SrAs in P-62m, holes | HSE06 with spin–orbit coupling | highest power factor normalised by the relaxation time at 300 K: 3.8 ×10¹⁰ W/(m K² s) | highest power factor normalised by the relaxation time at 600 K: 13 ×10¹⁰ W/(m K² s) | highest power factor normalised by the relaxation time at 900 K: 22 ×10¹⁰ W/(m K² s)
MoO3 in P4/nmm, electrons | HSE06 with spin–orbit coupling | highest power factor normalised by the relaxation time at 300 K: 14 ×10¹⁰ W/(m K² s) | highest power factor normalised by the relaxation time at 600 K: 27 ×10¹⁰ W/(m K² s) | highest power factor normalised by the relaxation time at 900 K: 39 ×10¹⁰ W/(m K² s)
Ca2In2S5 in P-3m1, holes | HSE06 with spin–orbit coupling | highest power factor normalised by the relaxation time at 300 K: 5.6 ×10¹⁰ W/(m K² s) | highest power factor normalised by the relaxation time at 600 K: 13 ×10¹⁰ W/(m K² s) | highest power factor normalised by the relaxation time at 900 K: 19 ×10¹⁰ W/(m K² s)
hafnon (HfSiO4), holes | HSE06 with spin–orbit coupling | highest power factor normalised by the relaxation time at 300 K: 11 ×10¹⁰ W/(m K² s) | highest power factor normalised by the relaxation time at 600 K: 38 ×10¹⁰ W/(m K² s) | highest power factor normalised by the relaxation time at 900 K: 61 ×10¹⁰ W/(m K² s)